[HSE06 hybrid DFT] Zn4P6N12S (I-43m, #217), S_i center: double acceptor level (−1/−2) above E_v = 4.84 eV, double acceptor level (−1/−2) below E_c = 0.99 eV
[DD-RSH-CAM] Bi12GeO20 (I23), Ge on Bi's site: transition level (+1/−1) above E_v = 3.10 eV, transition level (+1/−1) below E_c = 1.17 eV